Sc4Ni2In5 (P2/m) by r2SCAN → product of resistivity and electron mean free path along the least favourable axis 28.3 ×10⁻¹⁶ Ω m²